We ran r2SCAN on RbAu4Ga4 in I4/m and found that its real part of the relative permittivity at 633 nm is 2.1 and its imaginary part of the dielectric function at 633 nm is 32. When Sc7SiS5 in Cmcm, orthorhombic is calculated with r2SCAN, the real part of the relative permittivity at 633 nm is -4.6 and the imaginary part of the dielectric function at 633 nm is 7.5. When skutterudite PrRu4P12 is calculated with r2SCAN, the real part of the relative permittivity at 633 nm is 21 and the imaginary part of the dielectric function at 633 nm is 11. When NiCo2Se4 in Fd-3m, cubic is calculated with r2SCAN, the real part of the relative permittivity at 633 nm is 1.2 and the imaginary part of the dielectric function at 633 nm is 21.